Simulation summary

Pt4PdSr2Si3 in P-4m2 was studied in DFT (r2SCAN), where its mean Bader basin volume (Sr) equals 16.8 Å³, its mean Bader basin volume (Pd) equals 18.1 Å³, its mean Bader basin volume (Pt) equals 24.1 Å³ and its mean Bader basin volume (Si) equals 13.2 Å³.

Within DFT (r2SCAN), CuPt2Ni2 in Immm is found to have a mean Bader basin volume (Ni) of 10.3 Å³, a mean Bader basin volume (Pt) of 16.7 Å³ and a mean Bader basin volume (Cu) of 9.9 Å³.

Within DFT (r2SCAN), SrLaCo2Si2 in P4mm is found to have a mean Bader basin volume (Sr) of 23.8 Å³, a mean Bader basin volume (La) of 34.1 Å³, a mean Bader basin volume (Co) of 14.2 Å³ and a mean Bader basin volume (Si) of 23.7 Å³.

CuBaN in P4_2/mmc was studied in DFT (r2SCAN), where its mean Bader basin volume (Ba) equals 25.0 Å³, its mean Bader basin volume (Cu) equals 18.6 Å³ and its mean Bader basin volume (N) equals 14.8 Å³.